{"formula": "Cl8Pa2Te", "sg": "C2/m, No. 12", "xc": "r2SCAN+rVV10 shifted to the HSE06 gap", "n(0)": 2.07, "high-frequency relative permittivity": 4.30, "n(589 nm)": 3.15, "long-wavelength birefringence": 0.463, "birefringence at a wavelength of 589 nm": 2.459, "direct absorption onset at α = 1 μm⁻¹ [eV]": 2.06}
{"formula": "erbium ruthenate (Er2Ru2O7)", "sg": "Fd-3m, No. 227", "case": "temp. 600 K", "xc": "r2SCAN meta-GGA", "frequency at 50% cumulative lattice thermal conductivity for 100 nm grains [cm^-1]": 59, "frequency at 90% cumulative lattice thermal conductivity for 100 nm grains [cm^-1]": 407}